When Cu₂PrLaO₆ (R32, No. 155) ((1,1) superlattice) is calculated with SevenNet-l3i5 (machine-learned potential), the cell volume per atom is 11.7 A^3/atom.
When LiPdH2 (P4/mmm) (no spin) is calculated with r²SCAN, the cell volume per atom is 8.9 A^3/atom.